Simulation summary

crystal & space group & theory & result \\
\hline
CaPt$_{2}$Al & P4/mmm, tetragonal & SevenNet-l3i5 (machine-learned potential) & unit cell volume (Z = 1) 70.42 Å³; volume per atom 17.61 Å³ \\
FeRh6B3 & Cm & DFT (PBE) & unit cell volume 462.4 Å³; number of atoms in the cell 40 \\
Na$_{4}$Pd$_{3}$AuPb$_{4}$ & C222, orthorhombic & DFT (PBEsol) & cell volume 536.8 Å³; number of formula units Z 2 \\
Cd4STe3 & R3m & hybrid DFT (HSE06) & unit-cell volume (hexagonal axes) 785.5 Å³; number of formula units Z 3; volume per atom 32.73 Å³ \\
BaCoAuP & P4/nmm & DFT (PBEsol) & cell volume (Z = 2) 165.0 Å³ \\
BeCu$_{3}$O$_{4}$ & P-43m, cubic & hybrid DFT (HSE06) & volume of the conventional unit cell 79.06 Å³; number of atoms in the cell 8 \\
SnSSe & I2$_{1}$2$_{1}$2$_{1}$, orthorhombic & DFT (r2SCAN) & conventional cell volume 368.4 Å³; number of formula units Z 4 \\
Mg2PN3 & Cmc21 & PBE0 & unit cell volume (24 atoms) 256.7 Å³; volume per atom 10.70 Å³ \\
BeZnTeSe & Pmc2$_{1}$, orthorhombic & PBEsol+D3(BJ) & volume of the conventional unit cell (8 atoms) 170.7 Å³; volume per atom 21.33 Å³ \\
TaNbC2 & P-6m2 & PET-OMAD-S (machine-learned potential) & volume of the unit cell 155.2 Å³; number of atoms in the cell 12 \\
CaAuSi & P4/nmm, tetragonal & DFT (PBEsol) & unit cell volume 126.6 Å³; number of atoms in the cell 6 \\
Lu$_{2}$ZnTiO$_{6}$ & R-3, rhombohedral & MS-B86bl & unit-cell volume (hexagonal axes) 360.2 Å³; number of formula units Z 3 \\
Ba2NiO4 & Fd-3m & SevenNet-l3i5 (machine-learned potential) & unit-cell volume (56 atoms) 1002 Å³ \\
TaNb2C3 & P-3m1 & PET-MAD-S 1.6 (machine-learned potential) & cell volume 67.61 Å³; number of atoms in the cell 6 \\
PtPb & P63/mmc & OFR2 & volume of the unit cell (Z = 2) 87.96 Å³ \\
Cs$_{3}$K$_{3}$MnBr$_{8}$ & R-3m, rhombohedral & r2SCAN+U+rVV10 & conventional cell volume (hexagonal axes, 45 atoms) 1843 Å³ \\
K$_{3}$TaS$_{4}$ & I-43m, cubic & DFT (r2SCAN) & unit cell volume (16 atoms) 467.4 Å³ \\
Sr$_{2}$RuGa & R3m, rhombohedral & DFT (r2SCAN) & cell volume (hexagonal axes) 396.0 Å³; number of atoms in the cell 12 \\
L12 Pt3In & Pm-3m & PBE+rVV10L & volume of the conventional unit cell (4 atoms) 65.59 Å³ \\
YScIn$_{2}$N$_{4}$ & Pm, monoclinic & PET-OMAD-S (machine-learned potential) & cell volume 202.3 Å³; number of formula units Z 2; volume per atom 12.64 Å³ \\
PbGe$_{2}$ & P-6m2, hexagonal & AM05 & conventional cell volume (12 atoms) 346.9 Å³ \\
L12 La$_{3}$In & - & PBE+D3(BJ) & unit cell volume 124.0 Å³; number of atoms in the cell 4 \\
pyrite-type PtSb$_{2}$ & Pa-3, cubic & DFT (PBEsol) & unit cell volume (12 atoms) 269.5 Å³ \\
ordered Ga$_{0.5}$Al$_{0.5}$P & P-4m2, tetragonal & DFT-LDA & volume of the conventional unit cell (4 atoms) 80.35 Å³; volume per atom 20.09 Å³ \\